formula; symmetry; case; functional; remark; result
monoclinic WO2; P21/c; -; BLYP; -; m_spin(W) 0.00 μB
Co2CuAl; P4/mmm; -; DFT-PBEsol; -; "stiffness matrix element C12 46.94 GPa; stiffness matrix element C13 169.5 GPa; stiffness matrix element C33 248.3 GPa; stiffness matrix element C44 167.3 GPa; highest spin moment of any atom 0.631 μB; polycrystalline Poisson's ratio ν (Hill average) 0.294"
CaPRh; I4_1md; -; DFT-r2SCAN; -; "unscreened intraband plasma energy 3.35 eV; lowest principal unscreened plasma frequency 3.16 eV; first (lowest) plasmon energy 15.70 eV; −Re(ε)/Im(ε) at a wavelength of 633 nm 0.21; solar absorptance α_s (opaque) 45 %; T_lum (film thickness 10 nm) 32 %"
AmBi3Ce2; P-3m1; -; r²SCAN+rVV10; -; magnetic moment 1.4 Bohr magnetons per atom
ilmenite-type AsLiO3; -; -; DFT-r2SCAN; -; "mean force-constant self-term for Li 52 N/m; mean force-constant self-term for As 612 N/m; mean force-constant self-term for O 282 N/m"
LaO5Ti2; Pmmn; (011) slab, outermost layer O, subsurface La; DFT-r2SCAN; -; mean of the two principal surface stresses (tension positive) 1.6 N/m
trigonal La2O3(0001) with a rhombohedral RbDyS2(11-20) overlayer, fit 4; -; -; r²SCAN+rVV10 with HSE06 band edges; 4f levels left out; "barrier height for holes going from the film to the substrate 1.38 eV; barrier height for electrons going from the substrate to the film -0.752 eV"
Ruddlesden–Popper Li2Nb2O7Sr; Cmcm; -; r²SCAN shifted to the HSE06 gap; -; "index of refraction along a at a wavelength of 589 nm 2.19; n_b(589 nm) 2.18; refractive index for 589 nm light polarised parallel to the c-axis 2.17"